Calculated properties

DFT (r2SCAN) run on monoclinic Sc₄CoAu (space group #15) finished: modulus of elasticity in shear = 22.5 GPa, Young's modulus E = 61.6 GPa, Poisson's coefficient ν = 0.37, theoretical density = 5.94 g cm⁻³, bulk modulus B = 76.9 GPa, universal elastic anisotropy (AU) = 2.1
r2SCAN+rVV10 run on C4H6CdN8S2 (space group P21/c) finished: modulus of elasticity in shear = 12.2 GPa, Young's modulus E = 31.3 GPa, Poisson's coefficient ν = 0.29, theoretical density = 2.46 g cm⁻³, bulk modulus B = 24.3 GPa, universal elastic anisotropy (AU) = 0.72
r2SCAN+rVV10 run on monoclinic SrLaAgS₃ (space group #12) finished: modulus of elasticity in shear = 27.5 GPa, Young's modulus E = 71.4 GPa, Poisson's coefficient ν = 0.30, theoretical density = 4.81 g cm⁻³, bulk modulus B = 58.1 GPa, universal elastic anisotropy (AU) = 0.31
DFT (r2SCAN) run on orthorhombic ZrTaN₃ (space group #62) finished: modulus of elasticity in shear = 127 GPa, Young's modulus E = 328 GPa, Poisson's coefficient ν = 0.29, theoretical density = 9.72 g cm⁻³, bulk modulus B = 260 GPa, universal elastic anisotropy (AU) = 0.38
DFT (r2SCAN) run on cubic NbPt₃ (space group #221) finished: modulus of elasticity in shear = 89 GPa, Young's modulus E = 241 GPa
r2SCAN+rVV10 run on rhombohedral PbBi₆Te₁₀ (space group #166) finished: modulus of elasticity in shear = 19.2 GPa, Young's modulus E = 47.7 GPa, Poisson's coefficient ν = 0.24, theoretical density = 7.66 g cm⁻³, bulk modulus B = 29.1 GPa, universal elastic anisotropy (AU) = 1.7
r2SCAN+rVV10 run on orthorhombic (NH₄)₂C₂O₄·H₂O (space group #18) finished: modulus of elasticity in shear = 12.8 GPa, Young's modulus E = 33.7 GPa, Poisson's coefficient ν = 0.32, theoretical density = 1.59 g cm⁻³, bulk modulus B = 27.2 GPa, universal elastic anisotropy (AU) = 0.95
DFT (r2SCAN) run on monoclinic Sr₂PdSn₂O₈ (space group #12) finished: modulus of elasticity in shear = 45.1 GPa, Young's modulus E = 119 GPa, Poisson's coefficient ν = 0.32, theoretical density = 5.70 g cm⁻³, bulk modulus B = 111 GPa, universal elastic anisotropy (AU) = 0.79
r2SCAN+rVV10 run on rhombohedral Ca₂RhB (space group #160) finished: modulus of elasticity in shear = 16.8 GPa, Young's modulus E = 45.4 GPa, Poisson's coefficient ν = 0.35, theoretical density = 3.60 g cm⁻³, bulk modulus B = 50.1 GPa, universal elastic anisotropy (AU) = 3.7
DFT-PBEsol run on orthorhombic Sc₃Cu₄Ge₄ (space group #71) finished: modulus of elasticity in shear = 71 GPa, Young's modulus E = 178 GPa